First-principles data

rhombohedral AlCu in R-3m, no. 166 was studied in DFT-PBEsol, where its entropy at 298.15 K equals 60.38 J/(mol K). Within PET-OMAD, quasi-harmonic to first order, at constant pressure (on a structure that the potential relaxed and DFT didn't), tetragonal MgIn in P4/mmm, no. 123 is found to have a heat capacity at constant pressure at 300 K by a learned potential of 51.2 J/(mol K). Within r2SCAN, quasi-harmonic to first order, at constant pressure, with the electrons' part, if any, tetragonal RbNbMoO6 in P4_1, no. 76 is found to have a heat capacity at constant pressure at 300 K by r2SCAN of 172.8 J/(mol K). Within PET-OMAD, quasi-harmonic to first order, at constant pressure (on a structure that the potential relaxed and DFT didn't), tetragonal Na2ZnGeSe4 in I-42m, no. 121 is found to have a heat capacity at constant pressure at 300 K by a learned potential of 198.4 J/(mol K).